First-principles data

- frankdicksonite (barium fluoride), vacant fluorine site (Va_F): r2SCAN with HSE06 band edges number of unpaired electrons in the +1 charge state 0.00, number of unpaired electrons in the 0 charge state 1, number of unpaired electrons in the -1 charge state 0.00
- monoclinic TmMoO₄F (C2/m), oxygen self-interstitial (Oᵢ): r2SCAN with HSE06 band edges (remark: further charges may be stable) number of unpaired electrons in the +2 charge state 0.00, number of unpaired electrons in the +1 charge state 1, number of unpaired electrons in the 0 charge state 0.00, number of unpaired electrons in the -2 charge state 0.00